Calculated properties

1. HgZn3 (Pm-3m, No. 221): r2SCAN total spin moment per formula unit 0.00 μB
2. CuMnIn4Se8 (R3m, No. 160): r2SCAN+rVV10 total spin moment per formula unit 4.00 μB
3. CdGa4Sb4S (R3m): r2SCAN total spin moment per formula unit 0.00 μB
4. CsOsO4 (Pbcn, No. 60): r2SCAN+rVV10 total spin moment per formula unit 0.00 μB
5. CdCo16Ge7O32 (P-43m): r2SCAN+U (remark: the magnetic order is undecided) total spin moment per formula unit 28.0 μB
6. Gd2Co7-type La2Ni7: r2SCAN (remark: the magnetic order is undecided) total spin moment per formula unit 1.33 μB
7. RbNbW2O9 (Cmm2, No. 35): r2SCAN total spin moment per formula unit 0.00 μB
8. CuAl2-type iron distannide: r2SCAN (remark: not the ground state) total spin moment per formula unit 1.77 μB
9. ZrReSi (P-62m, No. 189): r2SCAN total spin moment per formula unit 0.00 μB
10. MnNiS4 (C2/m, No. 12): GAM (remark: other calculations of this phase find no net moment) total spin moment per formula unit 2.66 μB
11. Ni7Ag (Fm-3m, No. 225): PBEsol+SOC (remark: another spin order may be lower) total spin moment per formula unit 3.88 μB
12. Gd2O2Te (I4/mmm): PBEsol+U (remark: other calculations of this phase find no net moment) total spin moment per formula unit 14.00 μB
13. Lu2ZnSe4 (Fd-3m, No. 227): r2SCAN+rVV10 total spin moment per formula unit 0.00 μB
14. KTiBr3 (Pnma, No. 62): r2SCAN+rVV10 total spin moment per formula unit 0.00 μB
15. Mn2HF3 (P21/c, No. 14): r2SCAN total spin moment per formula unit 0.00 μB
16. CoNi2Cu (Fm-3m): r2SCAN total spin moment per formula unit 3.13 μB
17. Y3NiAlS7 (P63, No. 173): r2SCAN total spin moment per formula unit 0.00 μB
18. HfWBe4C4 (P63/mmc, No. 194): r2SCAN total spin moment per formula unit 0.00 μB
19. LiVO3 (lithium metavanadate) (R-3, No. 148): r2SCAN total spin moment per formula unit 0.00 μB
20. CuHg2InSe4 (I-4, No. 82): r2SCAN+rVV10 total spin moment per formula unit 0.00 μB
21. V2MnO3F3 (Pmn21, No. 31): PBE+U (remark: another spin order may be lower) total spin moment per formula unit 8.00 μB
22. CeIrIn (P-62m): PBE total spin moment per formula unit 0.00 μB
23. HfGeNbN4 (C2221): r2SCAN total spin moment per formula unit 0.00 μB
24. RaSiO2S (P212121, No. 19): r2SCAN+rVV10 total spin moment per formula unit 0.00 μB
25. MoRhNi2 (P4/mmm, No. 123): r2SCAN (remark: another spin order may be lower) total spin moment per formula unit 1.04 μB
26. Rb3Ag (P-3, No. 147): r2SCAN total spin moment per formula unit 0.00 μB
27. Ta2Co4RhIr (P4/mmm, No. 123): r2SCAN (remark: the magnetic order is undecided) total spin moment per formula unit 3.4 μB
28. TlSrFe4O7 (R3m): r2SCAN total spin moment per formula unit 9.00 μB
29. YPt4Al (I4/mmm, No. 139): r2SCAN total spin moment per formula unit 0.00 μB
30. Ba2EuSb2 (P-3m1, No. 164): PBEsol (remark: another spin order may be lower) total spin moment per formula unit 7.0 μB
31. TbInSiO5 (Imma, No. 74): r2SCAN (remark: 4f moments left out) total spin moment per formula unit 0.00 μB
32. FeCo6Ga3 (P21/m): r2SCAN total spin moment per formula unit 11.24 μB